DFT results

With r²SCAN, we obtain for Ti5CoGa4 [P4/mmm] a Ti 3d PDOS at E_F (states/eV/Ti atom) of 0.99, a Co 3d PDOS at E_F (states/eV/Co atom) of 0.32, a Ga 4s PDOS at E_F (states/eV/Ga atom) of 0.013 and a Ga 4p PDOS at E_F (states/eV/Ga atom) of 0.11. With r²SCAN, we obtain for tetragonal ScGe2 [I4_1/amd] a per-atom electron population of the occupied Sc(3d) states of 2.0, a barycentre of the filled part of the Sc 3d band referenced to the Fermi energy of -1.93 eV, a per-atom electron population of the occupied Ge(4s) states of 1.4, a barycentre of the filled part of the Ge 4s band referenced to the Fermi energy of -8.31 eV, a per-atom electron population of the occupied Ge(4p) states of 2.8 and a barycentre of the filled part of the Ge 4p band referenced to the Fermi energy of -3.03 eV. Calculations on tetragonal Cu2Sr4BaN4 [P4/ncc] with r²SCAN yield a V/N of 21.9 A^3/atom. With r2SCAN+rVV10, we obtain for CsCaTbBr6 [P-31c] (remark: 4f levels left out) a hull distance of 34 meV/atom and a calculated density of 3.72 g/cm³.